- TiHfS4 in C2/m: rev-vdW-DF2 cell volume 244.8 Å³, number of formula units Z 2, volume per atom 20.40 Å³
- TaWGe2Si2 in Cm: GGA-PBEsol unit-cell volume (Z = 2) 175.6 Å³
- Nb8Cr in I4/mmm: r²SCAN cell volume 311.3 Å³, number of atoms in the cell 18, volume per atom 17.29 Å³
- Ga7P2N2Sb3 in R3m: PET-OMat-S (machine-learned potential) unit-cell volume (hexagonal axes, Z = 3) 911.0 Å³
- YCrS3 in Pnma: r²SCAN unit cell volume 363.8 Å³, number of atoms in the cell 20
- ordered Cr6Cd0.5Hg0.5Ge in Fm-3: PET-OMat-S (machine-learned potential) unit cell volume (64 atoms) 828.3 Å³
- HfSi2GeO8 in P-1: MACE-MPA-0 (machine-learned potential) volume of the unit cell 113.3 Å³, number of atoms in the cell 12
- RbAc2US6 in R3: r2SCAN+rVV10 unit cell volume (hexagonal axes, Z = 3) 937.5 Å³
- Rb2LaF6 in P-62m: r²SCAN volume of the unit cell 160.8 Å³, number of formula units Z 1
- TlGeSbO4 in P21/m: r2SCAN+rVV10 volume of the conventional unit cell (14 atoms) 238.0 Å³
- BaMgTl2Cl6 in R-3: HSE volume of the unit cell (hexagonal axes, 30 atoms) 945.6 Å³, volume per atom 31.52 Å³
- ordered HgSe0.5S0.5 in P-4m2: DFT-LDA unit cell volume (4 atoms) 105.9 Å³